| compound | space group | theory | result |
|---|---|---|---|
| BeGeAsP | Pm | PET-OMat-S (machine-learned potential) | cell volume 152.2 Å³; number of atoms in the cell 8 |
| Mg$_3$AsH | Pm-3m | r2SCAN meta-GGA | cell volume (Z = 1) 82.85 Å³ |
| CaNaSb | P4/nmm | r2SCAN+rVV10 | cell volume (Z = 2) 206.1 Å³; volume per atom 34.35 Å³ |
| Ce3HfO8 | P4/mmm | GGA-PBEsol | cell volume 149.2 Å³; number of atoms in the cell 12 |
| CsBOS | R3m | r2SCAN+rVV10 | cell volume (hexagonal axes, Z = 9) 919.1 Å³ |
| HfMoCSi | R3m | GGA-PBEsol | cell volume (hexagonal axes) 167.5 Å³; number of atoms in the cell 12 |
| SnC | P63mc | r2SCAN meta-GGA | cell volume 127.7 Å³; number of atoms in the cell 8 |
| InLa$_3$Mg$_2$ | P4/mmm | GGA-PBEsol | cell volume 178.8 Å³; number of formula units Z 1 |
| Rh$_5$Mn | Cmmm | MACE-MPA-0 (machine-learned potential) | cell volume 168.7 Å³; number of formula units Z 2 |
| AuZrGe$_2$ | P4/mmm | r2SCAN+rVV10 | cell volume 70.68 Å³; number of atoms in the cell 4 |
| Cr2MoVN4 | P-6m2 | vdW-DF2 | cell volume (Z = 1) 75.21 Å³ |
| NaInO | P4/mmm | GGA-PBE | cell volume (Z = 1) 52.71 Å³ |
| Mg3Bi2 | C2/m | PET-OMAD-S (machine-learned potential) | cell volume (Z = 2) 275.6 Å³ |
| GaInK$_2$Te$_4$ | C2 | PET-MAD-S 1.6 (machine-learned potential) | cell volume 1843 Å³; number of formula units Z 6 |
| MoVS$_5$ | I4mm | PET-OMAD-S (machine-learned potential) | cell volume (14 atoms) 410.3 Å³; volume per atom 29.31 Å³ |
| Hg$_6$SeTe$_5$ | P3m1 | PET-OMat-S (machine-learned potential) | cell volume 431.6 Å³; number of formula units Z 1 |